Calculated properties

compound	symmetry	system	method	remark	result
Li3MoO3F3	R3	at 6 GPa	r2SCAN meta-GGA	-	unit-cell parameter a 4.917 Å; lattice constant c 13.53 Å; calculated density 3.901 g/cm^3; avg. NN distance r_NN 1.849 Å; minimum distance from Mo to its nearest neighbors 1.739 Å; distance from Mo to its farthest first-shell neighbor 1.739 Å
delafossite copper gallium oxide	-	temperature: 300	Boltzmann equation in the hybrid HSE06	-	κ_l,avg (HSE06, T = 300 K) 30.9 W/mK; HSE06 Boltzmann-transport lattice thermal conductivity κ_l along the poorest-conducting direction at room temperature 24.13 W/mK; ratio of maximum to minimum directional lattice thermal conductivity at room temperature from the Boltzmann transport equation with HSE06 1.85; average fractional linewidth Γ/ω at room temperature from the HSE06 phonon BTE 1.50 %; off-diagonal share of the lattice thermal conductivity at room temperature in an HSE06 BTE calculation 1.00 %
BaLaMgRuO6(100) slab	F-43m	-	r2SCAN meta-GGA	perhaps lowered by a distortion	surface energy σ 1.32 J/m²
strontium ruthenium oxide SrRuO4	I41/amd	-	r2SCAN shifted to the HSE06 gap	-	computed onset–gap separation (E_onset − E_gap) 0.18 eV; direct absorption edge (α = 10 μm⁻¹) 2.77 eV; optical absorption coefficient for vertical transitions at a wavelength of 589 nm 0.00 per μm; theoretical maximum power conversion efficiency of a 0.5 μm thick solar cell from direct absorption 7.6 %
HfRhSn	P-62c	-	r2SCAN meta-GGA	-	Sn 5p orbital occupancy per atom 2.9; centre of gravity of the occupied Sn 5p states with respect to the Fermi energy -3.62 eV
BaCu2SiTe4	I222	-	r2SCAN with spin–orbit coupling	The undoped crystal's own electrons and holes change the coefficient by 10 μV/K or more up to 10¹⁹ per cm³ at 300 K, up to 10¹⁹ at 600 K and up to 10²⁰ at 900 K, and the second set's often at heavier doping and lower temperature too. Those values, of which some even have their sign reversed, hang on the gap, and on giving electrons and holes the same relaxation time. r2SCAN usually makes a gap too narrow. HSE06 gives these bands a gap of 0.59 eV	intrinsic S at room temperature (DOS scattering model) -118 uV/K; intrinsic S at T = 600 K (DOS scattering model) -91 uV/K; intrinsic S at T = 900 K (DOS scattering model) -85 uV/K
K2TcN3	Cmcm	-	r2SCAN meta-GGA	-	CBM effective mass 0.50 mₑ
CdClF	R-3m	-	r2SCAN+rVV10	-	V_zz(F) -0.056 ×10²¹ V/m²; F quadrupolar asymmetry parameter η_Q 0.00
scandium titanium nitride ScTiN2	P4/mmm	-	WC	-	DOS near E_F (about ±0.2 eV) 0.292 states/eV per atom; mean magnitude of the group velocity on the Fermi surface 6.424 10⁵ m/s
perovskite LaLuO3 (100) deposited on rhombohedral NaTmS2 (10-14)	-	-	r2SCAN+rVV10	-	work of separation W_sep 1.07 J/m²; closest atomic contact across the interface 2.12 Å; interfacial dipole energy -0.416 eV
magnesium iridium germanide Mg4Ir7Ge6	Im-3m	-	r2SCAN meta-GGA	-	magnitude of e²qQ/h at the Ge site 25.4 MHz; Ge NQR frequency ν_NQR (highest line) 4.23 MHz
beta-Ca3Al2N4	-	Ca-on-Al antisite, growth conditions most conducive to defect formation	r2SCAN with HSE06 band edges	further charges may be stable	energy of defect formation with the Fermi level at the gap centre 2.02 eV
Ti-Ta-Pt compound TiTaPt2	P4/mmm	-	r2SCAN meta-GGA	-	ω_p 5.94 eV; RMS Fermi velocity 6.24 ×10⁵ m/s; product of resistivity and mean free path 9.11 ×10⁻¹⁶ Ω m²; lowest Drude plasma frequency 5.82 eV; maximum plasma frequency 6.17 eV; ρ_0λ along the best axis 9.08 ×10⁻¹⁶ Ω m²
C15H10N4	P-1	-	r2SCAN+rVV10	-	energy above the convex hull 367 meV per atom; cohesive energy 5.26 eV per atom; calculated density 1.32 g/cm^3
rubidium thallium calcium bromide Rb3Tl3CaBr8	R-3m	-	r2SCAN+rVV10	-	valence-band hole effective mass within the ab plane 1.4 mₑ; m_h* along c 4.9 mₑ
Ti2Ta4C3P3	C2/c	-	r2SCAN meta-GGA	-	Ti 3d projected DOS at the Fermi level (states/eV per Ti atom) 0.49; Ta 5d projected DOS at the Fermi level (states/eV per Ta atom) 0.34; C 2p projected DOS at the Fermi level (states/eV per C atom) 0.044; P 3p projected DOS at the Fermi level (states/eV per P atom) 0.065